Compound & Space group & Theory & Result \\
\hline
FeCrAs4 & P2/m & r²SCAN & worst-axis resistivity scaling figure of merit ρ0 × λ 114 ×10⁻¹⁶ Ω m² \\
GaRh5Ca2P2 & P4/mbm & r²SCAN & worst-axis resistivity scaling figure of merit ρ0 × λ 61.8 ×10⁻¹⁶ Ω m² \\
AlAu5Sc4 & P4/mmm & r²SCAN & worst-axis resistivity scaling figure of merit ρ0 × λ 15.4 ×10⁻¹⁶ Ω m² \\
Ho2In & P63/mmc & r²SCAN & worst-axis resistivity scaling figure of merit ρ0 × λ 24.2 ×10⁻¹⁶ Ω m²; spin polarisation of the current 32 % \\
NbV2Ga4 & I4/mmm & r²SCAN & worst-axis resistivity scaling figure of merit ρ0 × λ 48.4 ×10⁻¹⁶ Ω m² \\
Sr3Ni2In3 & C2/m & r²SCAN & worst-axis resistivity scaling figure of merit ρ0 × λ 31.2 ×10⁻¹⁶ Ω m² \\
In2PtSr & Cmcm & r²SCAN & worst-axis resistivity scaling figure of merit ρ0 × λ 26.6 ×10⁻¹⁶ Ω m² \\
Ir2Ca3Si4 & C2/m & r²SCAN & worst-axis resistivity scaling figure of merit ρ0 × λ 38.4 ×10⁻¹⁶ Ω m² \\